{"formula": "La2TiFeO6", "sg": "R-3", "xc": "PBEsol", "unit cell volume (hexagonal axes, 30 atoms) [Å³]": 359.7}
{"formula": "ThCo2Sn2", "sg": "P4/nmm", "xc": "r2SCAN", "unit cell volume [Å³]": 199.3, "number of atoms in the cell": 10, "volume per atom [Å³]": 19.93}
{"formula": "SrMgHfPt2", "sg": "F222", "xc": "r2SCAN", "unit cell volume [Å³]": 449.5, "number of atoms in the cell": 20}
{"formula": "BaSr2CaSeS3", "sg": "Pm", "xc": "optB88-vdW", "unit cell volume [Å³]": 230.9, "number of atoms in the cell": 8, "volume per atom [Å³]": 28.87}
{"formula": "VZr5C6", "sg": "C2/m", "xc": "r2SCAN", "unit cell volume [Å³]": 297.3, "number of atoms in the cell": 24, "volume per atom [Å³]": 12.39}
{"formula": "TiVRu2", "sg": "Fm-3m", "xc": "r2SCAN", "unit cell volume (Z = 4) [Å³]": 222.3}
{"formula": "Nb3Pd2Pt6Au", "sg": "C2/m", "xc": "r2SCAN", "unit cell volume [Å³]": 758.9, "number of formula units Z": 4}
{"formula": "YAgGe", "sg": "P-62m", "xc": "r2SCAN", "unit cell volume [Å³]": 185.7, "number of formula units Z": 3, "volume per atom [Å³]": 20.64}
{"formula": "Zr2Ag", "sg": "I4/mmm", "xc": "revPBE+D3", "unit cell volume (Z = 2) [Å³]": 121.4, "volume per atom [Å³]": 20.23}
{"formula": "BeMnO2", "sg": "P3121", "xc": "r2SCAN+U", "unit cell volume [Å³]": 112.0, "number of atoms in the cell": 12, "volume per atom [Å³]": 9.330}
{"formula": "Ag2B", "sg": "P63/mmc", "xc": "r2SCAN", "unit cell volume [Å³]": 85.55, "number of formula units Z": 2}
{"formula": "NbTa2Fe3", "sg": "P4/mmm", "xc": "OFR2", "unit cell volume [Å³]": 84.18, "number of atoms in the cell": 6}
{"formula": "Ga3Al5As4P4", "sg": "R3m", "xc": "PBEsol", "unit cell volume (hexagonal axes) [Å³]": 1033, "number of formula units Z": 3, "volume per atom [Å³]": 21.53}
{"formula": "MgZr2O5", "sg": "Cmcm", "xc": "rigid-ion Morse (force field)", "unit cell volume (Z = 4) [Å³]": 442.0}
{"formula": "Pb2AuI7", "sg": "P-1", "xc": "r2SCAN+rVV10", "unit cell volume (10 atoms) [Å³]": 384.1}
{"formula": "Tl2NaIrF6", "sg": "Fm-3m", "xc": "PET-MAD-S 1.6 (machine-learned potential)", "unit cell volume (Z = 4) [Å³]": 620.2, "volume per atom [Å³]": 15.51}
{"formula": "NaSr2TlCl6", "sg": "R3", "xc": "vdW-DF2", "unit cell volume (hexagonal axes, 30 atoms) [Å³]": 989.8}
{"formula": "CdSn2I4Br2", "sg": "C2/m", "xc": "rVV10", "unit cell volume [Å³]": 677.7, "number of formula units Z": 2}
{"formula": "BiHf2Ti9O24", "sg": "P2", "xc": "HSE06", "unit cell volume [Å³]": 779.8, "number of formula units Z": 2, "volume per atom [Å³]": 10.83}
{"formula": "Ni4In3Sn2Sb", "sg": "P3m1", "xc": "PBEsol", "unit cell volume (Z = 1) [Å³]": 183.2}
{"formula": "Cd2Be3O5", "sg": "I-4m2", "xc": "MACE-MPA-0 (machine-learned potential)", "unit cell volume [Å³]": 204.3, "number of atoms in the cell": 20}
{"formula": "GaP", "sg": "P63/mmc", "xc": "LDA", "unit cell volume [Å³]": 65.02, "number of atoms in the cell": 4}
{"formula": "Ca4Ta2O9", "sg": "P-3c1", "xc": "r2SCAN", "unit cell volume [Å³]": 403.2, "number of formula units Z": 2}
{"formula": "Tb2CI2", "sg": "P-3m1", "xc": "optB86b-vdW", "unit cell volume [Å³]": 134.8, "number of atoms in the cell": 5}
{"formula": "α-WB", "sg": "I41/amd", "xc": "LDA", "unit cell volume [Å³]": 161.3, "number of formula units Z": 8}
{"formula": "BiScTe3", "sg": "R3m", "xc": "PBEsol", "unit cell volume (hexagonal axes, 15 atoms) [Å³]": 457.5}
{"formula": "TlO3Br", "sg": "R3m", "xc": "BEEF-vdW", "unit cell volume (hexagonal axes, 15 atoms) [Å³]": 313.9}
{"formula": "Sc2ZrPd3", "sg": "Immm", "xc": "BEEF-vdW", "unit cell volume [Å³]": 232.4, "number of atoms in the cell": 12, "volume per atom [Å³]": 19.37}
{"formula": "Na2TlAgBr4", "sg": "P4/mmm", "xc": "optB86b-vdW", "unit cell volume [Å³]": 230.2, "number of formula units Z": 1}
{"formula": "CaAlBO4", "sg": "Pnma", "xc": "r2SCAN", "unit cell volume [Å³]": 283.9, "number of formula units Z": 4}
{"formula": "Ca2BiF", "sg": "P21/c", "xc": "SevenNet-l3i5 (machine-learned potential)", "unit cell volume (Z = 4) [Å³]": 441.8}
{"formula": "SnGeSe2", "sg": "Cm", "xc": "vdW-DF-cx", "unit cell volume [Å³]": 203.3, "number of formula units Z": 2}